Simulation summary

r²SCAN run on SrPt₂Al (space group Pnma, orthorhombic) finished: energy above hull = 41 meV/atom, cohesive energy = 5.20 eV/atom, states at Fermi level = 0.31 per eV per atom, unenhanced Sommerfeld coefficient = 2.92 mJ/(mol K²), density = 9.87 g/cm³, formation energy with spin-orbit coupling = -0.965 eV/atom
r²SCAN run on La₂FeIr₄Ge₃ (space group P-4m2, tetragonal) finished: energy above hull = 10 meV/atom, cohesive energy = 6.04 eV/atom, states at Fermi level = 0.52 per eV per atom, unenhanced Sommerfeld coefficient = 12.2 mJ/(mol K²), density = 11.86 g/cm³, formation energy with spin-orbit coupling = -0.765 eV/atom
r²SCAN run on Sc₁₂ZnAl₃ (space group P4/mmm, tetragonal) finished: energy above hull = 55 meV/atom, cohesive energy = 4.01 eV/atom, states at Fermi level = 0.87 per eV per atom, unenhanced Sommerfeld coefficient = 33.0 mJ/(mol K²), density = 3.28 g/cm³
r²SCAN run on Sr2AgAu2 (space group P4/mbm) finished: energy above hull = 42 meV/atom, cohesive energy = 3.29 eV/atom, states at Fermi level = 0.32 per eV per atom, unenhanced Sommerfeld coefficient = 3.80 mJ/(mol K²), density = 8.28 g/cm³, formation energy with spin-orbit coupling = -0.623 eV/atom
r²SCAN run on Ba₆Pt₂S (space group R-3, rhombohedral) finished: energy above hull = 94 meV/atom, cohesive energy = 3.89 eV/atom, states at Fermi level = 0.78 per eV per atom, unenhanced Sommerfeld coefficient = 16.56 mJ/(mol K²), density = 4.93 g/cm³, formation energy with spin-orbit coupling = -0.913 eV/atom
r²SCAN+U run on PbNiOsO₆ (space group P312, trigonal) finished: energy above hull = 34 meV/atom, states at Fermi level = 0.08 per eV per atom, unenhanced Sommerfeld coefficient = 1.62 mJ/(mol K²), density = 7.80 g/cm³, formation energy with spin-orbit coupling = -1.137 eV/atom
r²SCAN run on GaNb₄Se₄S₄ (space group F-43m, cubic) finished: energy above hull = 92 meV/atom, cohesive energy = 4.92 eV/atom, states at Fermi level = 0.48 per eV per atom, unenhanced Sommerfeld coefficient = 14.7 mJ/(mol K²), density = 5.56 g/cm³
r²SCAN+rVV10 run on Cs₂BiTe₃ (space group Cmcm, orthorhombic) finished: energy above hull = 89 meV/atom, cohesive energy = 2.71 eV/atom, states at Fermi level = 0.11 per eV per atom, unenhanced Sommerfeld coefficient = 1.56 mJ/(mol K²), density = 5.18 g/cm³, formation energy with spin-orbit coupling = -0.746 eV/atom